First-principles data

At the r2SCAN level, ordered In₀.₈Ga₀.₂ (P4/nbm) shows a ΔH_f of 0.01 eV atom⁻¹.
According to r2SCAN+rVV10, Bi₂AgSc (P4/nmm) has an occupation n_6p per Bi atom of 3.6 and an occupied Bi 6p band center relative to the Fermi level of -3.09 eV.
At the r2SCAN level, a (110)-oriented rutile vanadium(IV) oxide surface (P4₂/mnm) (slab: large) shows a CO adsorption energy using the regularized-restored SCAN (r²SCAN) functional of -0.35 eV.
At the r2SCAN level, Eu2SiO3Cl2 (I4/m) shows a ratio of bulk modulus to shear modulus of 2.61, a longitudinal elastic wave velocity (v_l) of 4.37 km/s, a transverse wave speed c_T of 2.20 km/s, a mean sound velocity v_m of 2.47 km/s, a Debye temperature of 278 K and a κ_min of 0.70 W m⁻¹ K⁻¹.
At the r2SCAN + spin-orbit coupling level, CuCoTiHf (F4̄3m) shows a μ_orb of Hf (spins ∥ a) of 0.002 μB, a μ_orb of Ti (spins ∥ a) of -0.049 μB, a μ_orb of Co (spins ∥ a) of 0.064 μB and a μ_orb of Cu (spins ∥ a) of 0.008 μB.
At the r2SCAN+rVV10 level, C₈H₃₄Co₄N₄O₁₈P₆ (P1̄) shows a shear elastic modulus of 8.7 GPa, a modulus of elasticity of 22.9 GPa, a Poisson's coefficient ν of 0.31, a crystal density of 2.11 g/cm³, a K of 19.0 GPa and a universal anisotropy index (5G_V/G_R + K_V/K_R − 6) of 0.90.
According to r2SCAN+rVV10 and r2SCAN, Mo2SeS3 (P-6m2) has a wavenumber of the most intense Raman band of 413 cm^-1, a percentage share of the strongest Raman line in the spectrum's area of 28, a Raman scattering efficiency S of the strongest mode of 1600 ×10⁻⁹ per cm per sr, a Raman efficiency summed over all modes of 5500 ×10⁻⁹ per cm per sr and a ⟨ε_∞⟩ of 12.13.
According to r2SCAN+rVV10, GaMg₆LiTe₈ (F4̄3m) has a volume of 32.4 Å³/atom.